Crystal  Space group  Theory  Theoretical least direct gap [eV]
Li3VCl6  C2  hybrid DFT (HSE06)  2.99